## Cs2Se2S (Pmc2_1)
DFT (r2SCAN) results
largest eigenvalue of κ_lat (r2SCAN, phonon BTE, T = 300 K): 0.41 W/m·K

## AgGaTeSe (Cc), temperature: 300
DFT (r2SCAN) results
largest eigenvalue of κ_lat (r2SCAN, phonon BTE, T = 300 K): 1.07 W/m·K
directionally averaged lattice thermal conductivity κ_l at 300 K for a monoisotopic composition (Peierls–Boltzmann equation, r2SCAN): 1.03 W/m·K
r2SCAN BTE 4ph share of heat-carrying phonon scattering at T = 300 K: 22.0 %
cutoff MFP giving half of the total lattice thermal conductivity at 300 K by the BTE with the r2SCAN meta-GGA: 27.6 nm
κ_lat along the a axis at 300 K from the phonon Boltzmann equation in r2SCAN: 1.03 W/m·K
lattice contribution to the thermal conductivity along b at 300 K (Boltzmann transport, r2SCAN meta-GGA): 1.00 W/m·K